DFT results

* GePt9Sn2 [P4/mmm, #123]: r2SCAN plasma frequency 2.33 eV, rms Fermi velocity 3.20 ×10⁵ m/s, resistivity times mean free path 31.0 ×10⁻¹⁶ Ω m², lowest plasma frequency 2.18 eV, highest plasma frequency 2.41 eV, resistivity times mean free path along best axis 29.6 ×10⁻¹⁶ Ω m²
* ScHfRuCu [P4mm]: r2SCAN plasma frequency 4.98 eV, rms Fermi velocity 5.42 ×10⁵ m/s, resistivity times mean free path 11.0 ×10⁻¹⁶ Ω m², lowest plasma frequency 4.63 eV, highest plasma frequency 5.61 eV, resistivity times mean free path along best axis 9.08 ×10⁻¹⁶ Ω m²